Computed values

NiSi2 on CdTe(001) / r²SCAN with HSE06 band edges (remark: this method failed a lab check: a barrier's change between two contacts on one III–V crystal; this method failed a lab check: a barrier's change between two nitrides or other such compounds on Si or Ge) / electron barrier: 0.550 eV / hole barrier: 0.693 eV
Na$_{2}$MnRh$_{2}$Se$_{6}$ (sodium manganese rhodium selenide) in #12 / r²SCAN / Curie Weiss temperature: -6.3 K
zinc blende GaAs in #216, S substituting for As neighboring S substituting for As (S$_{As}$–S$_{As}$) / HSE (remark: the host may rearrange around S_As–S_As(0); shallow levels aren't counted) / lowest stable charge: 0 e
AgV2F11 in I4/mcm / r²SCAN / r2SCAN gap without the coupling: 1.60 eV
YbAg$_{2}$Si$_{2}$ (ytterbium silver silicide) in #139 / r²SCAN / highest phonon energy: 60 meV
NiRhSn$_{2}$ intermetallic in #58 / r²SCAN (remark: metallic, and in good metals electrons carry most of the heat) / bulk over shear modulus: 2.80 / longitudinal sound speed: 4.69 km/s / transverse sound speed: 2.31 km/s / mean sound speed: 2.59 km/s / Debye temperature: 293 K / minimum lattice thermal conductivity: 0.75 W/(m K)
BaPd$_{2}$Se$_{4}$ (barium palladium selenide) in #11 / r²SCAN + SOC (remark: The undoped crystal's own electrons and holes change the coefficient by 10 μV/K or more up to 10¹⁸ per cm³ at 600 K and up to 10¹⁹ at 900 K, and the second set's often at heavier doping and lower temperature too. Those values, of which some even have their sign reversed, hang on the gap, and on giving electrons and holes the same relaxation time. r2SCAN usually makes a gap too narrow. HSE06 gives these bands a gap of 1.09 eV) / undoped Seebeck coefficient (600 K): -296 μV/K / undoped Seebeck coefficient (900 K): -247 μV/K
Ca2ZnWO6 in I4/m / PET-MAD-S 1.6 (machine-learned potential) / volume: 12 Å³ per atom
pyrite-type MgSe$_{2}$, N substituting for Se (N$_{Se}$) / HSE (remark: further charges may be stable) / transition level above valence band (+1/0): 0.15 eV / transition level below conduction band (+1/0): 2.49 eV / transition level above valence band (0/-1): 0.52 eV / transition level below conduction band (0/-1): 2.12 eV
Cs$_{2}$SnPbSe$_{6}$ (cesium tin lead selenide) in #1, +1% (001) biaxial strain / HSE (remark: doubtful: it relaxed to a cell whose proportions differ from the given one's by over 8%) / electron effective mass: 0.76 electron masses
MnNiPdS$_{6}$ (manganese nickel palladium sulfide) in #149 / rVV10 (remark: not the ground state; doubtful: it relaxed to a cell whose proportions differ from the given one's by over 8%) / shear modulus (Hill average): 26.45 GPa / Young's modulus (Hill average): 67.86 GPa / elastic constant C11: 156.3 GPa / elastic constant C12: 50.89 GPa / elastic constant C13: 30.77 GPa / elastic constant C33: 41.18 GPa
Ca$_{5}$MgAu$_{6}$ intermetallic in #71 / r²SCAN / elastic constant (C44): 21.1 GPa / elastic constant (C55): 12.4 GPa / elastic constant (C66): 18.0 GPa